Simulation summary

1. Mg2IrAl3 [P63/mmc]: r²SCAN ρ × λ (worst axis) 17.7 ×10⁻¹⁶ Ω m²
2. Sr2Ag5Ga2 [P4/mmm]: r²SCAN ρ × λ (worst axis) 16.7 ×10⁻¹⁶ Ω m²
3. Ba2Ca3Al3Ge4 [P-62m]: r²SCAN ρ × λ (worst axis) 66.2 ×10⁻¹⁶ Ω m²
4. Li3InU3Se8 [R-3m]: r²SCAN ρ × λ (worst axis) 718 ×10⁻¹⁶ Ω m², spin polarization of the current 90 %
5. CaLa2Ir [R-3m]: r²SCAN ρ × λ (worst axis) 20.7 ×10⁻¹⁶ Ω m²
6. VRhPt2 [P4/mmm]: r²SCAN ρ × λ (worst axis) 8.41 ×10⁻¹⁶ Ω m², spin polarization of the current 38 %
7. SrCuIn [P21/m]: r²SCAN ρ × λ (worst axis) 37.0 ×10⁻¹⁶ Ω m²
8. SrPt2SnSb [P21/m]: r²SCAN ρ × λ (worst axis) 52.9 ×10⁻¹⁶ Ω m²